- zinc-blende Ge0.5Si0.5 (F-43m), aluminum substituting for silicon (Al_Si): HSE06 E(0/-) - E_VBM 0.03 eV
- defect chalcopyrite zinc gallium sulfide, fluorine substituting for sulfur (F_S): HSE06 E(+/-) - E_VBM 2.46 eV, E_CBM - E(+/-) 1.08 eV
- PbAs2O6 (P-31m), molybdenum substituting for arsenic (Mo_As): DD-RSH-CAM E(+/0) - E_VBM 1.68 eV, E_CBM - E(+/0) 3.27 eV
- ordered Hf0.5Zr0.5O2 (Pc), vacancy–tungsten defect pair (V_Hf–W_Hf), ordered alloy: r²SCAN (remark: the host may rearrange around W_Hf–v_Hf(+1); W_Hf–v_Hf can rearrange into a lower defect; a level of W_Hf–v_Hf may be missing) E(+/2-) - E_VBM 0.84 eV